When N substituting for C in MgZr3C2 (P63/mmc) (1 in 12) is calculated with r2SCAN+D3(BJ), the density of states within about 0.4 eV of the Fermi level is 0.507 states/eV per atom.
When magnetite (ferrosoferric oxide) (Fd-3m) (+1% axial strain in the [110] direction) is calculated with MS-PBEl, the density of states within about 0.4 eV of the Fermi level is 0.316 states/eV per atom, the spin polarisation near the Fermi level is -86.79 % and the largest spin moment on one atom is 3.769 μB. Experimentally, unstrained Fe3O4 (Fd-3m) has an ordered moment of 3.7 μB (powder, for Fe, 298 K, B (octahedral) site, room temperature uncertain).
We ran WC on a gold-for-platinum substitution (Au_Pt) in orthorhombic TiTaPtAl3 intermetallic (Amm2) (1 of 6 replaced) and found that its density of states within about 0.4 eV of the Fermi level is 0.466 states/eV per atom.
When AuCu5Sn6 (R-3) is calculated with vdW-DF-cx, the density of states within about 0.4 eV of the Fermi level is 0.341 states/eV per atom.
We ran DFT (PBEsol) on rhombohedral tantalum niobium carbide Ta2Nb2C3 (R-3m) (2/2 superlattice) and found that its density of states within about 0.4 eV of the Fermi level is 0.322 states/eV per atom.
We ran DFT (r2SCAN) on a neutral calcium vacancy defect (v_Ca) (next to 3 Ca, 1 La and 12 Zn) in trigonal Ca3LaZn8 intermetallic (P3) (simulation box of 36 atoms) and found that its density of states within about 0.4 eV of the Fermi level is 0.454 states/eV per atom.
When rhombohedral tin molybdenum selenide SnMo3Se8 (R-3) is calculated with DFT (PBEsol), the density of states within about 0.4 eV of the Fermi level is 0.683 states/eV per atom, the spin polarisation near the Fermi level is -10.44 %, the shear modulus (Hill average) is 52.89 GPa, the Young's modulus (Hill average) is 134.1 GPa, the elastic constant C11 is 155.3 GPa and the elastic constant C12 is 56.21 GPa.
When half-Heusler ErPdSb is calculated with DFT (PBEsol), the density of states within about 0.4 eV of the Fermi level is 1.843 states/eV per atom, the spin polarisation near the Fermi level is -83.60 % and the largest spin moment on one atom is 2.639 μB.
We ran DFT (r2SCAN) on orthorhombic silver copper gallium sulfide AgCu2GaS4 (Pmn2_1) and found that its density of states within about 0.4 eV of the Fermi level is 0.660 states/eV per atom.
We ran hybrid DFT (HSE06) on an oxygen-for-nitrogen substitution (O_N) (next to 3 Ta and 3 Ti) in trigonal titanium tantalum aluminum nitride Ti3TaAl2N2 (P3m1) (1 of 8 replaced) and found that its density of states within about 0.4 eV of the Fermi level is 0.350 states/eV per atom.
We ran MS1 on the neutral carbon interstitial (C_i) in monoclinic tantalum tungsten molybdenum nitride TaWMo2N4 (C2) (simulation box of 24 atoms) and found that its density of states within about 0.4 eV of the Fermi level is 0.387 states/eV per atom.
When orthorhombic Al3Ga4N4P3 (Imm2) is calculated with revTPSS, the density of states within about 0.4 eV of the Fermi level is 0.075 states/eV per atom.
When cubic MgAgCuIn intermetallic (F-43m) is calculated with TM, the density of states within about 0.4 eV of the Fermi level is 0.234 states/eV per atom.
When cubic Ag3AuIn4Sn4 intermetallic (P-43m) is calculated with DFT (PBEsol) (remark: doubtful), the density of states within about 0.4 eV of the Fermi level is 0.344 states/eV per atom.
When a zinc-for-aluminum substitution (Zn_Al) (5-fold site) in monoclinic La2Ag2Al3 intermetallic (C2/m) (1 of 12 replaced) is calculated with DFT (PBEsol), the density of states within about 0.4 eV of the Fermi level is 0.651 states/eV per atom.
We ran DFT (PBEsol) on a neutral aluminum antisite on the iron site (Al_Fe) (site 2 of 4) in trigonal Ti3Fe8Al intermetallic (P3m1) (simulation box of 36 atoms) (remark: doubtful) and found that its density of states within about 0.4 eV of the Fermi level is 1.097 states/eV per atom, its spin polarisation near the Fermi level is -2.77 %, its net spin moment of the cell is 18.24 μB and its largest spin moment on one atom is 1.230 μB.
When a bismuth-for-germanium substitution (Bi_Ge) in tetragonal copper titanium germanide CuTiGe (I4/mmm) (1 of 18 replaced) is calculated with DFT (r2SCAN), the density of states within about 0.4 eV of the Fermi level is 0.390 states/eV per atom.
We ran DFT (r2SCAN) on monoclinic strontium manganese nickel silicide SrMnNiSi2 (C2) (in the SrMnNiGe2 lattice) and found that its density of states within about 0.4 eV of the Fermi level is 0.606 states/eV per atom, its spin polarisation near the Fermi level is -2.67 % and its largest spin moment on one atom is 2.949 μB.
When trigonal tungsten chromium nitride W5CrN6 (P3m1) is calculated with DFT-LDA, the density of states within about 0.4 eV of the Fermi level is 0.641 states/eV per atom, the spin polarisation near the Fermi level is 5.13 % and the largest spin moment on one atom is 1.645 μB.
When tetragonal hafnium molybdenum antimonide HfMoSb (I4/mmm) is calculated with DFT (PBEsol), the density of states within about 0.4 eV of the Fermi level is 0.401 states/eV per atom.
We ran DFT (r2SCAN) on Pd2B (Pnnm) and found that its density of states within about 0.4 eV of the Fermi level is 0.255 states/eV per atom, its shear modulus (Hill average) is 48.37 GPa, its Young's modulus (Hill average) is 133.5 GPa, its Poisson's ratio (Hill average) is 0.380, its longitudinal speed of sound in a polycrystal is 5.062 km/s and its transverse speed of sound in a polycrystal is 2.226 km/s.
When orthorhombic hafnium cobalt silicide HfCoSi (Pnma) (+5.4% [001]/[100] shear strain) is calculated with DFT (PBEsol), the density of states within about 0.4 eV of the Fermi level is 0.687 states/eV per atom, the energy relative to the unstrained cell is 15.23 meV/atom and the shear stress is 6.284 GPa.
When orthorhombic Pd6CuAu2Zn3 intermetallic (Cmmm) (at p = 10 GPa) is calculated with vdW-DF2, the density of states within about 0.4 eV of the Fermi level is 0.274 states/eV per atom.
We ran HISS on Sr substituting for La in LaNi2Al3 (P6/mmm) (1 in 9) and found that its density of states within about 0.4 eV of the Fermi level is 0.465 states/eV per atom.